## monoclinic Ni6IrCu2 in No. 12
r²SCAN results
electrons per atom (filled shells, Ni 3d): 8.8
band centre from the Fermi level (filled shells, Ni 3d): -1.99 eV
electrons per atom (filled shells, Ir 5d): 8.0
band centre from the Fermi level (filled shells, Ir 5d): -3.96 eV
electrons per atom (filled shells, Cu 3d): 9.8
band centre from the Fermi level (filled shells, Cu 3d): -2.92 eV

## Zr2CuB2 in Cmmm
r²SCAN results
electrons per atom (filled shells, Zr 4d): 3.0
band centre from the Fermi level (filled shells, Zr 4d): -2.28 eV
electrons per atom (filled shells, Cu 3d): 9.6
band centre from the Fermi level (filled shells, Cu 3d): -3.09 eV
electrons per atom (filled shells, B 2p): 2.6
band centre from the Fermi level (filled shells, B 2p): -3.58 eV

## orthorhombic V4Ge2N in No. 55
r²SCAN results
electrons per atom (filled shells, V 3d): 3.9
band centre from the Fermi level (filled shells, V 3d): -2.07 eV
electrons per atom (filled shells, Ge 4s): 1.4
band centre from the Fermi level (filled shells, Ge 4s): -9.52 eV
electrons per atom (filled shells, Ge 4p): 3.0
band centre from the Fermi level (filled shells, Ge 4p): -3.77 eV

## monoclinic dipalladium trioxide in No. 12
r²SCAN results
electrons per atom (filled shells, Pd 4d): 8.2
band centre from the Fermi level (filled shells, Pd 4d): -3.41 eV
electrons per atom (filled shells, O 2p): 4.8
band centre from the Fermi level (filled shells, O 2p): -4.43 eV

## Sc3O3(AsO4) in R3m
r²SCAN results
electrons per atom (filled shells, O 2p): 5.0
band centre from the valence band top (filled shells, O 2p): -1.82 eV

## HfNbGaC in P-3m1
r²SCAN results
electrons per atom (filled shells, Hf 5d): 2.9
band centre from the Fermi level (filled shells, Hf 5d): -2.87 eV
electrons per atom (filled shells, Nb 4d): 4.1
band centre from the Fermi level (filled shells, Nb 4d): -3.08 eV
electrons per atom (filled shells, Ga 4s): 1.2
band centre from the Fermi level (filled shells, Ga 4s): -6.14 eV

## Ca6PdIn3 in P21/m
r²SCAN results
electrons per atom (filled shells, Pd 4d): 9.7
band centre from the Fermi level (filled shells, Pd 4d): -2.79 eV
electrons per atom (filled shells, In 5s): 1.5
band centre from the Fermi level (filled shells, In 5s): -5.21 eV
electrons per atom (filled shells, In 5p): 3.1
band centre from the Fermi level (filled shells, In 5p): -1.38 eV

## Ti2Ni2In in P4/mbm
r²SCAN results
electrons per atom (filled shells, In 5p): 2.7
band centre from the Fermi level (filled shells, In 5p): -3.26 eV